| crystal | symmetry | method | R(450 nm) [%] | R(550 nm) [%] | R(633 nm) [%] | R(650 nm) [%] |
|---|---|---|---|---|---|---|
| As1 Pd1 | Pnma, orthorhombic | r2SCAN | 54 | 64 | 67 | 68 |
| CuInPoSe | I212121 | r2SCAN+rVV10 | 30 | 31 | 33 | 34 |
| Al1 Nb4 Ru5 | P4/mmm, tetragonal | r2SCAN | 58 | 58 | 54 | 54 |
| In1 Sb1 Sn2 | I-42d, tetragonal | r2SCAN+rVV10 | 46 | 46 | 44 | 43 |
| Ga2 Sc2 Zn3 | C2/m, monoclinic | r2SCAN | 48 | 52 | 52 | 51 |
| Hf1 Nb1 S4 | P2/m, monoclinic | r2SCAN+rVV10 | 27 | 38 | 34 | 33 |
| ordered Mg0.2Zn0.8Rh | P4/mmm, tetragonal | r2SCAN | 50 | 46 | 46 | 48 |
| Pt8Al2Ge | C2/m | r2SCAN | 53 | 56 | 60 | 60 |
| Cu1 P3 Pd4 Y2 | P-4m2, tetragonal | r2SCAN | 40 | 44 | 50 | 51 |
| In2 Pd6 Pt1 | Fmmm, orthorhombic | r2SCAN | 53 | 59 | 64 | 64 |
| BaRh2In2 | C2/m | r2SCAN | 56 | 56 | 57 | 57 |
| Au2 Dy1 Si2 | I4/mmm, tetragonal | r2SCAN | 50 | 50 | 47 | 47 |
| ordered TaGa1.5Al0.5 | C2/m, monoclinic | r2SCAN | 53 | 54 | 54 | 54 |
| Ag3Sn | Imm2 | r2SCAN | 71 | 77 | 77 | 76 |
| YMgGa3 | Cmcm | r2SCAN | 49 | 46 | 51 | 50 |
| Au1 Bi2 La1 | P4/nmm, tetragonal | r2SCAN+rVV10 | 58 | 60 | 61 | 61 |